First-principles data

At the LDA (VWN) level, Pb2HgSTe2 (P-3m1) shows a theoretical bandgap of 0.0 eV.
According to r2SCAN, SrMgPt2In (I-4m2) (remark: metallic, and in good metals electrons carry most of the heat) has a Pugh's ratio B/G of 3.24, a longitudinal wave velocity of 3.63 km/s, a shear wave velocity of 1.70 km/s, a mean acoustic wave velocity of 1.91 km/s, a θ_D of 202 K and a minimal lattice thermal conductivity (k_min) of 0.49 W m⁻¹ K⁻¹.
At the r2SCAN level, Na2RuO4 (P21/c) shows a Néel point of 23 K, a mean-field ordering temperature of 95 K, a θ_CW of -106 K, a magnon band width of 25 meV, a maximum spin-wave velocity of 11 km/s and a minimum spin-wave velocity of 2.7 km/s.
At the rev-vdW-DF2 level, InGaS3 (R3m) shows a formation energy per atom of -0.6 eV/atom.
According to r2SCAN, ScAl(BO3)2 (R-3) has a formation energy per atom of -3.1 eV/atom.
According to r2SCAN, TiRhPdIn (F-43m) has a real part of the dielectric function at 633 nm of 6.2 and an ε_2 at 633 nm of 15.
At the r2SCAN level, NaZn2GaO4 (I-42m) shows a mean atomic volume of 12 Å^3/atom.
According to HSE06 with spin-orbit coupling, Cu2HgSiTe3S (Cm) has a ΔE_g (smallest vertical gap minus band gap, HSE06 with SOC) of 0.12 eV and a HSE06 band gap reduction due to spin-orbit coupling of 0.11 eV.
According to r2SCAN, V8Mo3 (C2/m) has a bulk modulus K of 213 GPa.
According to r2SCAN, the (11-21) face of ordered Hf0.5Zr0.5 (P-6m2) has a surface energy σ of 2.0 J m-2.
According to LDA, neutral antisite Ag on the Sn sublattice (site 2 of 2) in AgSn2Sb3 (Cc) (calculated in a cell of 36 atoms) has a density of states within about 0.4 eV of the Fermi energy of 0.280 states/eV per atom.
According to r2SCAN, ScCoAl5 (P4/mmm) (remark: metallic, and in good metals electrons carry most of the heat) has a Wiedemann–Franz estimate of κ_e at T = 300 K of 68 W m⁻¹ K⁻¹, a Pugh's ratio B/G of 1.33, a longitudinal wave velocity of 7.82 km/s, a shear wave velocity of 4.79 km/s, a mean acoustic wave velocity of 5.29 km/s, a θ_D of 625 K and a minimal lattice thermal conductivity (k_min) of 1.5 W m⁻¹ K⁻¹.
At the rev-vdW-DF2 level, CuMgGaSe3 (Cc) shows a calculated density of 4.61 g/cm³ and an energy relative to the most stable decomposition products of 35 meV per atom.
At the HSE06 level, Ga on Ge's site next to N on O's site in rutile GeO2 (P42/mnm) shows a binding energy of the complex (positive means attraction) for Ga(Ge)[−] + N(O)[0] ⇌ (Ga(Ge)–N(O))[−] of -0.17 eV and a binding energy of the complex (positive means attraction) for Ga(Ge)[−] + N(O)[−] ⇌ (Ga(Ge)–N(O))[2−] of -0.84 eV.
At the r2SCAN level, ThNi2P2 (Pnma) shows a Th 6d partial density of states at the Fermi level per eV per Th atom of 0.27, a Th 5f partial density of states at the Fermi level per eV per Th atom of 0.29, a Ni 3d partial density of states at the Fermi level per eV per Ni atom of 0.53 and a P 3p partial density of states at the Fermi level per eV per P atom of 0.32.
At the r²SCAN+rVV10 level, I4/mmm Ba3In2O6(001) with a Cmce KO(010) overlayer shows a work of separation (WoS) of 0.69 J m-2, a shortest interfacial contact distance of 2.43 Å and a dipole potential step across the interface of -1.10 eV.
At the r2SCAN level, Na4SnO3 (Cc) shows an elastic tensor component C44 of 25.3 GPa, an elastic tensor component C55 of 25.8 GPa, an elastic tensor component C66 of 27.2 GPa, an elastic tensor component C15 of 4.1 GPa, an elastic tensor component C25 of -0.4 GPa and an elastic tensor component C35 of 8.2 GPa.
According to r2SCAN, Ca2RhPt3Ge4 (P-4m2) has a ⟨V_Bader⟩(Ca) of 13.3 Å3, a ⟨V_Bader⟩(Rh) of 19.6 Å3, a ⟨V_Bader⟩(Pt) of 24.3 Å3 and a ⟨V_Bader⟩(Ge) of 16.1 Å3.
At the r2SCAN level, La9Rh4Ir2 (P-3c1) shows a formation energy per atom of -0.7 eV/atom.
At the r2SCAN level, Sc2Ru5SnB2 (P4/mbm) shows a scandium electric field gradient (V_zz) of -2.07 ×10²¹ V/m², an EFG asymmetry parameter η at the Sc site of 0.82, an absolute value of the nuclear quadrupole coupling constant of scandium of 11.0 MHz, a highest-frequency Sc NQR line of 2.19 MHz, a tin electric field gradient (V_zz) of 11.2 ×10²¹ V/m² and an EFG asymmetry parameter η at the Sn site of 0.00.
According to r²SCAN+rVV10, P42/mnm ZnF2(100) with a Fm-3m TiN(100) overlayer (remark: this method failed a lab check: work of separation) has a work of separation (WoS) of 1.38 J m-2.
At the r²SCAN+U level, Mn2Ta2O7 (C2/m) shows an elastic tensor component C44 of 29.2 GPa, an elastic tensor component C55 of 35.7 GPa, an elastic tensor component C66 of 29.1 GPa, an elastic tensor component C15 of 3.1 GPa, an elastic tensor component C25 of 9.6 GPa and an elastic tensor component C35 of -1.9 GPa.
According to r2SCAN, CsKAgSb (Ama2) has a formation energy per atom of -0.5 eV/atom.
At the r²SCAN+rVV10 level, P63/mmc BaNiO3(10-10) with a P42/mnm NiF2(101) overlayer shows a work of separation (WoS) of 0.802 J m-2, a shortest interfacial contact distance of 2.13 Å and a dipole potential step across the interface of 2.21 eV.
At the HSE06 level, a Cd self-interstitial in ordered Hg0.5Cd0.5Te (Pmn21) (remark: further charges may be stable) shows a (2+/+) double donor level above the valence band of 0.56 eV and a (2+/+) double donor level below the conduction band of 0.16 eV.
According to HSE06 + SOC, CaP7 (P21/c) has an undoped Seebeck coefficient along the best-conducting direction at 900 K of -216 μV K⁻¹, an undoped Seebeck coefficient along the second-best conducting direction at 900 K of -135 μV K⁻¹ and a zero-doping Seebeck coefficient at 900 K in the third most conductive principal direction of -358 μV K⁻¹.
At the r2SCAN level, Ca3LaRh (C2/m) shows an elastic tensor component C44 of 13.1 GPa, an elastic tensor component C55 of 12.5 GPa, an elastic tensor component C66 of 11.3 GPa, an elastic tensor component C15 of 7.2 GPa, an elastic tensor component C25 of -0.4 GPa and an elastic tensor component C35 of 4.6 GPa.
According to r²SCAN+U shifted to the HSE06 gap, WO(PO4) (Pna21) has a refractive index n_a at 589 nm of 2.45, a n_b(589 nm) of 3.09 and a real part of the refractive index for E ∥ c at 589 nm of 2.80.
According to r²SCAN+rVV10, sodium cuprate(III) (C2/m) has a net magnetic moment μ of 0.0 Bohr magnetons per atom.
According to r2SCAN, CsSrHgF6 (Imma) has a formation energy relative to the convex hull of 39 meV per atom, an E_coh of 3.57 eV/atom, a calculated density of 5.05 g/cm³ and an E_form (SOC) of -2.665 eV/atom.
According to LDA, argon (Pm-3n) (at 3 GPa) has a wavenumber of the lowest-lying optical phonon at the Brillouin zone centre (negative if imaginary) of 46.05 1/cm.
According to r2SCAN, 3R-silver indium oxide has an oxygen electric field gradient (V_zz) of 2.66 ×10²¹ V/m², an EFG asymmetry parameter η at the O site of 0.00, an absolute value of the nuclear quadrupole coupling constant of oxygen of 1.65 MHz and a highest-frequency O NQR line of 0.495 MHz.